First-principles data

r²SCAN+rVV10 gives Mo$_2$N(101) covered by Ag(111) an interface separation energy of 1.92 J/m2, a work of adhesion (limited to the metal's work of cohesion) of 1.92 J/m2, a contact angle of 57 ° and an interface distance d$_{int}$ of 2.14 angstrom.

r²SCAN+rVV10 gives a-ZrSiO$_x$N$_y$ (Zr:Si = 76:24, O:N = 68:32) (remark: a learned potential made the glass) an amorphous limit of thermal conductivity (Cahill–Pohl) at 300 K of 1.1 W m-1 K-1, a Cahill–Pohl κ$_{min}$ in the high-temperature limit of 1.3 W m-1 K-1, a P-wave velocity V$_P$ of 6.19 km s⁻¹ and a transverse acoustic velocity of 3.27 km s⁻¹.

r2SCAN predicts that the (010) face of Ti-Nb compound Ti$_5$Nb (Amm2, #38) (8.2 Å thick) has a γ$_{surf}$ of 1.96 J/m2.

HSE06 predicts that ordered PdTe$_{0.5}$Se$_{1.5}$ (C2/m, #12) has a calculated E$_g$ (with SOC) of 0.00 eV.